DFT results

At the r2SCAN+rVV10 with HSE06 band edges level, Y at the Ba position (Y_Ba) in rock-salt barium selenide in Fm3̄m, #225 shows a transition level above valence band (+1/0) of 2.77 eV and a transition level below conduction band (+1/0) of 0.04 eV.